Al3Ru4Zr in P4/mmm, no. 123 was studied in r²SCAN, where its first-neighbor distance r(Ru–Al) equals 2.60 Å and its first-neighbor distance r(Zr–Ru) equals 2.70 Å. Within r²SCAN, VCoS2 in Pnma, no. 62 is found to have a first-neighbor distance r(Co–S) of 2.16 Å and a first-neighbor distance r(V–S) of 2.33 Å. AlFeU in Amm2, no. 38 was studied in r²SCAN, where its first-neighbor distance r(U–Fe) equals 2.12 Å and its first-neighbor distance r(Fe–Al) equals 2.53 Å. Within r²SCAN+U, Ni3OF5 in P1, no. 1 is found to have a first-neighbor distance r(Ni–O) of 1.93 Å and a first-neighbor distance r(Ni–F) of 1.99 Å. Within r²SCAN, Ta3C2 in R-3m is found to have a first-neighbor distance r(Ta–C) of 2.18 Å. Within r²SCAN+rVV10, Mg5O9H8 in P-3m1, no. 164 is found to have a first-neighbor distance r(O–H) of 0.96 Å and a first-neighbor distance r(Mg–O) of 2.07 Å. Within r²SCAN+rVV10, C7H19Cl2N3OPtS in Cc, no. 9 is found to have a first-neighbor distance r(N–H) of 1.02 Å, a first-neighbor distance r(H–C) of 1.09 Å, a first-neighbor distance r(N–C) of 1.32 Å, a first-neighbor distance r(O–S) of 1.47 Å, a first-neighbor distance r(N–Pt) of 2.01 Å and a first-neighbor distance r(Pt–Cl) of 2.34 Å. C13H9ClF5N in Pc was studied in r²SCAN+rVV10, where its first-neighbor distance r(H–N) equals 1.05 Å, its first-neighbor distance r(C–H) equals 1.08 Å, its first-neighbor distance r(C–F) equals 1.33 Å, its minimum C–C interatomic distance equals 1.38 Å and its first-neighbor distance r(H–Cl) equals 2.01 Å. Mn2CaCl6 in C2/m, no. 12 was studied in r²SCAN+U+rVV10, where its first-neighbor distance r(Mn–Cl) equals 2.53 Å and its first-neighbor distance r(Ca–Cl) equals 2.69 Å. Within r²SCAN, YNiSb2 in P4/nmm is found to have a first-neighbor distance r(Ni–Sb) of 2.53 Å, a minimum Sb–Sb interatomic distance of 3.07 Å and a first-neighbor distance r(Y–Ni) of 3.14 Å. PuCu2LaO2S2 in P4mm, no. 99 was studied in r²SCAN, where its first-neighbor distance r(Pu–O) equals 2.31 Å, its first-neighbor distance r(La–O) equals 2.36 Å and its first-neighbor distance r(Cu–S) equals 2.38 Å. Within r²SCAN+rVV10, C13H11NO3S in P-1 is found to have a first-neighbor distance r(H–N) of 1.02 Å, a first-neighbor distance r(C–H) of 1.08 Å, a first-neighbor distance r(C–O) of 1.22 Å, a minimum C–C interatomic distance of 1.39 Å and a first-neighbor distance r(O–S) of 1.43 Å. Within r²SCAN, Al4AgSr in Cmcm, no. 63 is found to have a first-neighbor distance r(Ag–Al) of 2.55 Å, a minimum Al–Al interatomic distance of 2.68 Å and a first-neighbor distance r(Sr–Al) of 3.07 Å. Within r²SCAN, Ni3K2S4 in Fddd, no. 70 is found to have a first-neighbor distance r(Ni–S) of 2.19 Å and a first-neighbor distance r(K–S) of 3.35 Å. Within r²SCAN, AlPd2Mg in Fm-3m, no. 225 is found to have a first-neighbor distance r(Mg–Pd) of 2.68 Å and a first-neighbor distance r(Pd–Al) of 2.68 Å. CuRb2F4 in Cmce, no. 64 was studied in r²SCAN, where its first-neighbor distance r(Cu–F) equals 1.91 Å and its first-neighbor distance r(Rb–F) equals 2.81 Å. Ga2IrCo3Mn2 in P-4m2, no. 115 was studied in r²SCAN, where its first-neighbor distance r(Co–Ga) equals 2.47 Å, its first-neighbor distance r(Mn–Co) equals 2.47 Å and its first-neighbor distance r(Mn–Ir) equals 2.55 Å. Rh2YCa in P4/mmm, no. 123 was studied in r²SCAN, where its first-neighbor distance r(Y–Rh) equals 2.90 Å and its first-neighbor distance r(Ca–Rh) equals 3.02 Å. Within r²SCAN+U, FeMgF4 in Cmmm, no. 65 is found to have a first-neighbor distance r(Mg–F) of 1.96 Å and a first-neighbor distance r(Fe–F) of 2.03 Å. ZnThN2 in R-3m was studied in r²SCAN, where its first-neighbor distance r(Zn–N) equals 1.81 Å and its first-neighbor distance r(Th–N) equals 2.46 Å. FeMnTaTi in F-43m, no. 216 was studied in r²SCAN, where its first-neighbor distance r(Ta–Mn) equals 2.59 Å, its first-neighbor distance r(Ti–Fe) equals 2.59 Å and its first-neighbor distance r(Ti–Mn) equals 2.59 Å. Zn2Au8Pt in C2/m, no. 12 was studied in r²SCAN, where its first-neighbor distance r(Au–Zn) equals 2.74 Å and its first-neighbor distance r(Pt–Au) equals 2.80 Å. Within r²SCAN, Ba3CaPd8 in R3m is found to have a minimum Pd–Pd interatomic distance of 2.75 Å, a first-neighbor distance r(Ca–Pd) of 3.21 Å and a first-neighbor distance r(Ba–Pd) of 3.22 Å. Within r²SCAN, Sn3CoNa3S8 in R-3m, no. 166 is found to have a first-neighbor distance r(Co–S) of 2.48 Å, a first-neighbor distance r(Sn–S) of 2.57 Å and a first-neighbor distance r(Na–S) of 2.82 Å.